Co2Mg3La3 (C2/m) by r2SCAN meta-GGA -> states at the Fermi level per eV per atom of its element (La 5d) 0.91, states at the Fermi level per eV per atom of its element (La 4f) 0.078, states at the Fermi level per eV per atom of its element (Co 3d) 0.59